{"compound": "Al4InCuO8", "space_group": "F-43m", "method": "GGA-PBEsol", "cell volume (56 atoms) [Å³]": 556.8}
{"compound": "cubic magnesium germanide", "method": "PET-OMat-S (machine-learned potential)", "cell volume [Å³]": 263.5, "number of atoms in the cell": 12}
{"compound": "NiCoFe2", "space_group": "P2/m", "method": "EAM (force field)", "unit cell volume [Å³]": 45.72, "number of atoms in the cell": 4}
{"compound": "TlMn2AgTe4", "space_group": "I-42m", "method": "r²SCAN", "cell volume V (Z = 2) [Å³]": 530.4}
{"compound": "cotunnite-type zirconium dioxide", "space_group": "Pnma", "method": "GGA-PBEsol", "cell volume V (Z = 4) [Å³]": 119.5, "volume per atom [Å³]": 9.956}
{"compound": "AlNiMnSi", "space_group": "F-43m", "method": "PET-OMat-S (machine-learned potential)", "unit cell volume (Z = 4) [Å³]": 181.5}
{"compound": "BaCa3Sr2Fe2O12", "space_group": "P-4", "method": "GGA-PBEsol", "unit-cell volume [Å³]": 265.1, "number of formula units Z": 1}
{"compound": "Zn2Y3SrSi2Sb2", "space_group": "R-3m", "method": "r²SCAN", "volume of the conventional unit cell (hexagonal axes) [Å³]": 742.8, "number of formula units Z": 3}
{"compound": "AlMn3TlO8", "space_group": "R3m", "method": "r2SCAN+rVV10", "conventional cell volume (hexagonal axes) [Å³]": 552.6, "number of atoms in the cell": 39}
{"compound": "Cd4PbS5", "space_group": "I4/mmm", "method": "r²SCAN", "volume of the unit cell (Z = 2) [Å³]": 431.9}
{"compound": "AlSc5N6", "space_group": "C2/m", "method": "PET-OMAD-S (machine-learned potential)", "unit cell volume [Å³]": 256.6, "number of formula units Z": 2, "volume per atom [Å³]": 10.69}
{"compound": "Ga3Fe14Tb2C2", "space_group": "C2/m", "method": "GGA-PBE", "unit cell volume (42 atoms) [Å³]": 536.8, "volume per atom [Å³]": 12.78}
{"compound": "Co21Mn2B6", "space_group": "Fm-3m", "method": "r²SCAN", "unit cell volume [Å³]": 1130, "number of formula units Z": 4}
{"compound": "In2Au3", "space_group": "P-3m1", "method": "r²SCAN", "volume of the conventional unit cell (Z = 1) [Å³]": 105.9, "volume per atom [Å³]": 21.18}
{"compound": "Ni2VSi", "space_group": "P2_1/m", "method": "GGA-PBEsol", "conventional cell volume (Z = 2) [Å³]": 90.76}
{"compound": "Co2TiGa", "space_group": "Fm-3m", "method": "r²SCAN", "unit cell volume (Z = 4) [Å³]": 197.8}